Sc2LiCu2 [#139], same cell size and shape as Sc2PtCu2 / r2SCAN / B0 86 GPa
Co2GaGe2 [#164] / r2SCAN / Ge quadrupolar asymmetry parameter ηQ 0.00 / magnitude of e²qQ/h at the Ge site 61.0 MHz / highest ν_NQR(Ge) 10.2 MHz
Gd3Y13O24 [C2] / r2SCAN / switching energy barrier ΔE (upper limit) 167 meV per atom / polar well depth ΔE per atom (upper bound) 167 meV per atom / upper bound on the theoretical polarization switching field 60.5 MV/cm / nonpolar reference energy per atom above the polar state 167 meV per atom
manganese(II) aluminate [#74], temperature: 600 K / r2SCAN+U / median free path of the heat carriers 26 nm / median group velocity vg of the heat carriers 4.5 km/s / thermal-conductivity-weighted median phonon lifetime 4.9 ps
Na3InCl6 [P-31c] / HSE06 / calculated lowest direct bandgap 5.40 eV / calculated band gap with SOC 5.36 eV
β′-NbRu(101) with a rutile RuO2(100) overlayer / r2SCAN+rVV10 / ideal work of separation (W_sep) 4.76 J m-2 / minimum interfacial distance 2.07 Å / work function difference (film minus the substrate) 1.32 eV
glassy C:H (56 at.% C and 44 at.% H, 1.587 g/cm3) / r2SCAN+rVV10 (remark: a learned potential made the glass; this method failed its lab check; its conductivities tend to be low) / diffuson thermal conductivity (Allen-Feldman) at 300 K 0.759 W/mK / thermal diffusivity α at 300 K 0.444 mm²/s
RbSrRhF6 [#149] / PET-MAD-S 1.6 (machine-learned potential) / lowest zone-center optical phonon frequency (negative if imaginary) -66.48 cm⁻¹